Computed values

- tetragonal SnO(001) on top of chalcopyrite CuAlTe2(001): r2SCAN+rVV10 work of separation 0.14 J/m2, shortest distance across the interface 3.89 angstrom, dipole-induced potential shift at the interface -0.53 eV
- Tl(0001) in contact with Y2Si2O7(110) (thortveitite structure): r2SCAN+rVV10 (remark: this method failed a lab check: a work of adhesion's change between two substrates) work of separation 0.49 J/m2, work of adhesion (limited to the metal's work of cohesion) 0.49 J/m2, wetting angle 88 °